Computed values

1. Al6Mg4OS12 in I-43m: DFT-r2SCAN total spin moment 0.00 μB per formula unit
2. MnO4V in Cmmm: DFT-PBEsol total spin moment 3.19 μB per formula unit
3. Nb2PtRu in P4/mmm: DFT-r2SCAN total spin moment 0.00 μB per formula unit
4. TiMn2Pd8 in C2/m: DFT-r2SCAN total spin moment 0.00 μB per formula unit